Simulation summary

* Pd₃Tl₂S₂ (R-3m): PBEsol, Reuss's bound at 300 K PBEsol Reuss bulk modulus KR at 300 K 61 GPa